formula  symmetry  method  result
OsLu2  I4/mcm  DFT-PBE  volume of the conventional unit cell 274.4 Å³; number of atoms in the cell 12; volume per atom 22.87 Å³
lead sulphide  P6_3mc  DFT (LDA)  volume of the conventional unit cell 101.5 Å³; number of atoms in the cell 4
Pd3Cu5Co  Imm2  DFT-PBEsol  unit cell volume (Z = 2) 224.2 Å³
Y4SiAs2Se  I-4m2  DFT-r2SCAN  cell volume V (Z = 2) 394.2 Å³
AuLa4Br5  C2/m  DFT-PBEsol  unit-cell volume 654.2 Å³; number of atoms in the cell 20
RuSi4P4  P1  DFT-r2SCAN  cell volume V (9 atoms) 151.2 Å³
CaCs2F4  I4/mmm  DFT (LDA)  unit cell volume (14 atoms) 273.3 Å³
WSiC2  P6_3mc  PET-OMat-S (machine-learned potential)  volume of the unit cell 93.85 Å³; number of atoms in the cell 8
PtRhMgSc  F-43m  DFT-r2SCAN  conventional cell volume (16 atoms) 256.0 Å³; volume per atom 16.00 Å³
Ca3SeC3  P-6m2  SevenNet-l3i5 (machine-learned potential)  unit cell volume 134.7 Å³; number of formula units Z 1
RuBa2O6  Cm  DFT-r2SCAN  unit cell volume (Z = 6) 791.1 Å³
Pd2Zr  I4/mmm  DFT-r2SCAN  unit cell volume (6 atoms) 103.0 Å³
Ta2Mn3Se8  Pbam  DFT-r2SCAN  volume of the unit cell (Z = 2) 605.0 Å³
Pd4P  P-421c  DFT-r2SCAN  cell volume V 146.4 Å³; number of formula units Z 2; volume per atom 14.64 Å³
Ga2Cu2ZrLu  P-6m2  r2SCAN+D3(BJ)+SOC  cell volume V (Z = 1) 101.4 Å³
CdSbSe2I  R3m  DFT-r2SCAN  conventional cell volume (hexagonal axes, Z = 3) 450.5 Å³; volume per atom 30.03 Å³
Ruddlesden–Popper PbCs2I2Cl2  -  r2SCAN+rVV10  volume of the unit cell (14 atoms) 600.0 Å³
Os7Sc4Ge6  Im-3m  DFT-r2SCAN  conventional cell volume (Z = 2) 537.9 Å³; volume per atom 15.82 Å³
InHg2CsSe4  I222  DFT-r2SCAN  unit-cell volume (Z = 2) 556.0 Å³
AgTaO3  R-3c  DFT-HSE06  cell volume (hexagonal axes, 30 atoms) 364.8 Å³
CuCsO  Cmcm  r2SCAN+rVV10  volume of the unit cell (Z = 4) 302.3 Å³
ZnTaN2  Immm  DFT-r2SCAN  unit cell volume 261.4 Å³; number of atoms in the cell 16
ordered Cd0.5Zn0.5Se  P3m1  DFT-r2SCAN  unit cell volume (4 atoms) 102.9 Å³
Tl4BiO2F3  P4/nmm  r2SCAN+rVV10  unit cell volume 419.6 Å³; number of atoms in the cell 20
Co3MnY2  R-3m  DFT-r2SCAN  unit cell volume (hexagonal axes) 293.6 Å³; number of formula units Z 3; volume per atom 16.31 Å³
demicheleite-(Br) (BiSBr)  Pnma  vdW-DF-cx  unit-cell volume 319.9 Å³; number of atoms in the cell 12; volume per atom 26.66 Å³
AuZn3Pt8Ni8Sc4  Fmm2  PET-OMat-S (machine-learned potential)  cell volume V 1444 Å³; number of atoms in the cell 96; volume per atom 15.04 Å³
Cd5ZnSe6  P3m1  DFT-r2SCAN  cell volume 333.6 Å³; number of atoms in the cell 12
AuLiH2  R-3m  PBEsol+D3  volume of the unit cell (hexagonal axes, 12 atoms) 113.5 Å³
CuAu-type InMg  -  DFT-r2SCAN  cell volume 45.36 Å³; number of formula units Z 1
GaBNAs  Pmm2  DFT-PBEsol  unit cell volume 53.57 Å³; number of atoms in the cell 4
SnIn2Rh2  P-3m1  BLYP  volume of the conventional unit cell 107.1 Å³; number of atoms in the cell 5